Within DFT-r2SCAN, La2TiO5 (space group Pnma) is found to have a largest eigenvalue of κ_lat (r2SCAN, phonon BTE, T = 300 K) of 4.37 W/mK.

Within DFT-r2SCAN, AgTa₃O₈ (silver tantalum oxide) (space group Ibam, no. 72) is found to have a largest eigenvalue of κ_lat (r2SCAN, phonon BTE, T = 300 K) of 3.82 W/mK.

SrHg₂F₈ (strontium mercury fluoride) (space group I-4, no. 82) (temperature: 300) was studied in DFT-r2SCAN (remark: without scattering by spins), where its largest eigenvalue of κ_lat (r2SCAN, phonon BTE, T = 300 K) equals 0.62 W/mK, its isotopically pure average lattice thermal conductivity at 300 K (r2SCAN, BTE) equals 0.58 W/mK, its κ_lat along the a axis at 300 K from the phonon Boltzmann equation in r2SCAN equals 0.62 W/mK, its κph(300 K) parallel to b from the Peierls–Boltzmann equation at the r²SCAN level equals 0.62 W/mK and its lattice contribution to the c-axis thermal conductivity at 300 K from Boltzmann transport theory at the r2SCAN level equals 0.49 W/mK.

CaNiCo₂O₆ (calcium nickel cobalt oxide) (space group R-3, no. 148) (temperature: 300) was studied in r²SCAN+rVV10, where its largest eigenvalue of κ_lat (r2SCAN, phonon BTE, T = 300 K) equals 47.39 W/mK, its isotopically pure average lattice thermal conductivity at 300 K (r2SCAN, BTE) equals 35.56 W/mK, its relative weight of four-phonon processes in the scattering of heat-conducting phonons at 300 K (r2SCAN Boltzmann transport) equals 4.3 %, its r2SCAN BTE mean free path Λ50 at 50% thermal conductivity accumulation at 300 K equals 47.9 nm, its κ_lat along the a axis at 300 K from the phonon Boltzmann equation in r2SCAN equals 47.39 W/mK and its κph(300 K) parallel to b from the Peierls–Boltzmann equation at the r²SCAN level equals 47.39 W/mK.